First-principles data

We ran r2SCAN+U on suzukiite (BaVSi₂O₇) (remark: without LO-TO splitting) and found that its highest zone-center phonon is 1224 cm-1.

We ran PBEsol on Ca₃Zn₂Ga in P4/mmm, no. 123 (biaxially strained by +0.5% in the (100) plane) (remark: without LO-TO splitting) and found that its highest zone-center phonon is 177 cm-1.

When In₂BAl₂Sb₅ in Imm2, no. 44 is calculated with PBEsol (remark: without LO-TO splitting), the highest zone-center phonon is 539 cm-1.

We ran HSEsol on BeGeAs₂ in I4̄2d, no. 122 (remark: without LO-TO splitting) and found that its highest zone-center phonon is 565 cm-1.

When Ca2V2O7 in C2/m is calculated with PET-MAD-S 1.6+D3(BJ) (machine-learned potential) (remark: without LO-TO splitting), the highest zone-center phonon is 915 cm-1.

We ran PET-OMat-S (machine-learned potential) on Ti₂PtAl₃ in Cmmm, no. 65 (remark: without LO-TO splitting) and found that its highest zone-center phonon is 342 cm-1.

We ran HSE06 on GaBPAs in R3m (remark: without LO-TO splitting) and found that its highest zone-center phonon is 732 cm-1.

When CrCuTe4 in P2/m (+1.5% biaxial strain in the (100) plane) is calculated with r2SCAN (remark: without LO-TO splitting), the highest zone-center phonon is 229 cm-1.